Simulation summary

Y2Be2SiO7 (P21); r2SCAN meta-GGA; bulk modulus: 164 GPa
h-BN, ε_[1-100] = +1.5%, uniaxial; rVV10 (remark: doubtful); lattice thermal conductivity along the c axis at 300 K: 7.645 W/(m K); vs experiment: unstrained BN (hexagonal (α-BN), P63/mmc): thermal conductivity = 2.9 W/(m K) (along c)
Sc6NiSe5 (C2/m, No. 12); r2SCAN meta-GGA; bulk modulus: 72 GPa
PbCdSn2Te4 (C2/m); HSE06 hybrid DFT (remark: doubtful: it includes the strain energy of another functional's geometry); energy of formation: -0.34 eV/atom